DFT results

We ran a fit to the RPA's screening (on r²SCAN's bands) on calcium ferrite-type MgAl2O4 and found that its inverse range of the screening is 1.49 Å⁻¹.